Simulation summary

Calculations on TiSc₄Sb₅ [I4/mmm] with PBEsol yield a unit-cell volume of 473.7 Å³, a number of formula units Z of 2 and a volume per atom of 23.69 Å³.
Calculations on In₂GaScO₆ [R3] with MACE-MPA-0 (machine-learned potential) yield a unit-cell volume (hexagonal axes, Z = 3) of 362.4 Å³ and a volume per atom of 12.08 Å³.